Task: estimate the r2SCAN with HSE06 band edges result for a Sb vacancy (V_Sb) in CoSbS [Pbca] (remark: further charges may be stable).
Answer: transition level above valence band (+1/-1) 0.17 eV, transition level below conduction band (+1/-1) 0.83 eV, transition level above valence band (-1/-2) 0.54 eV and transition level below conduction band (-1/-2) 0.46 eV

Q: What does r2SCAN meta-GGA give for ScAgAu2Al2 [P-3m1]?
A: The plasma frequency is 5.44 eV, the rms Fermi velocity is 6.81 ×10⁵ m/s, the resistivity times mean free path is 11.9 ×10⁻¹⁶ Ω m², the lowest plasma frequency is 5.36 eV, the highest plasma frequency is 5.60 eV and the resistivity times mean free path along best axis is 11.8 ×10⁻¹⁶ Ω m².